First-principles data

When the (110) surface of KF (space group Pm-3m) (6.7 Å film) is calculated with HSE06 hybrid DFT, the average distance from each atom to its closest neighbor is 2.761 Å, the film thickness (nucleus to nucleus) is 4.505 Å and the shortest interatomic distance d_min is 2.751 Å.
We ran r2SCAN+rVV10 on InGeIBr4 (space group C2/m) and found that its energy cost of exfoliation per unit area (ΔE_exf) is 8.7 meV/Å², its exfoliation energy is 56 meV per atom, its exfoliation energy without layer relaxation is 11.5 meV/Å² and its ionisation energy of the monolayer is 6.64 eV.